Simulation summary

EV93 run on MgCu2SiS2Se2 in C2 finished: average high-frequency dielectric constant = 6.670, n_avg (long-wavelength limit, mean over directions) = 2.583
r²SCAN+U run on La2NiFeO6 in C2/m finished: ρλ figure of merit along the worst transport axis = 45.0 ×10⁻¹⁶ Ω m², current spin polarization = 100 %
vdW-DF3-opt1 run on Cu2Ga2SeTe3 in Amm2 (remark: doubtful: it includes the strain energy of another functional's geometry) finished: relative energy E_rel (reference: C2 ordering) = 53.92 meV/atom
DFT-r2SCAN run on Cu3BSe4 in I-42m finished: interband part of Im ε(ω) at a photon energy of 0.5 eV = 52, interband part of Im ε(ω) at a photon energy of 0.75 eV = 29, interband part of Im ε(ω) at a photon energy of 1 eV = 18, interband part of Im ε(ω) at a photon energy of 1.25 eV = 7.3, interband part of Im ε(ω) at a photon energy of 1.5 eV = 2.5, interband part of Im ε(ω) at a photon energy of 2 eV = 1.3
r²SCAN+SOC run on Zr2Ti2AsSb in I4mm finished: atomic volume = 19.1 Å³ per atom
DFT-r2SCAN run on CdAgCu in I4mm finished: ab-plane electron-phonon resistivity at 300 K = 4.269 uOhm cm, phonon contribution to the c-axis resistivity at 300 K = 5.431 uOhm cm, electron-phonon interaction constant lambda = 0.305, mean free path of electrons at 300 K = 18.92 nm
r²SCAN+rVV10 run on La12Sn5S28 in P1 finished: ΔE_hull = 25 meV/atom, E_coh = 5.31 eV per atom, calculated density = 4.72 g/cm3, heat of formation with spin-orbit effects included = -1.878 eV per atom [experimental value: La3Sn1.25S7 (alloy, hexagonal, P63): density 4.775 g/cm³ (single crystal, calculated from X-ray cell)]
r²SCAN with spin–orbit coupling run on CaBi2O4 in C2/c, p-type carriers (remark: The holes are so heavy that they may hop rather than move in bands, which the calculation assumes) finished: thermoelectric power (TEP) at 300 K with doping of 1e+18 per cubic centimetre = 684 μV/K, thermoelectric power (TEP) at 300 K with doping of 1e+19 per cubic centimetre = 486 μV/K, thermoelectric power (TEP) at 300 K with doping of 1e+20 per cubic centimetre = 290 μV/K, thermoelectric power (TEP) at 300 K with doping of 1e+21 per cubic centimetre = 104 μV/K
DFT-r2SCAN run on Pd5Cu2Sn in I4/mmm finished: DOS at the Fermi level = 0.39 per eV per atom
r²SCAN+rVV10 run on AgCuInGaTe4 in I-4, at 300 K finished: intragrain lattice thermal conductivity along a for a grain size of 100 nm = 1.8 W m-1 K-1, lattice thermal conductivity along the b axis within a single 100 nm grain = 1.8 W m-1 K-1, lattice thermal conductivity κ_L of an individual 100 nm crystallite along the c axis = 1.6 W m-1 K-1
r²SCAN with spin–orbit coupling run on Zn2SnS4 in P-42m finished: spin-orbit split-off energy = 0.066 eV, valence-band spin splitting = 0.00 meV, spin-splitting parameter α of the valence band = 0.05 eV Å, conduction-band spin splitting Δ_c = 0.00 meV
r²SCAN+rVV10 run on A15 Nb3Te(100) on an orthorhombic NdBO3(100) substrate (remark: this method failed a lab check: work of separation) finished: work of separation per unit area = 1.40 J/m^2